{"compound": "hexagonal iron aluminum silicide (FeAl₆Si₂)", "space_group": "P-62m", "method": "r²SCAN", "unit-cell volume [Å³]": 136.5, "number of formula units Z": 1}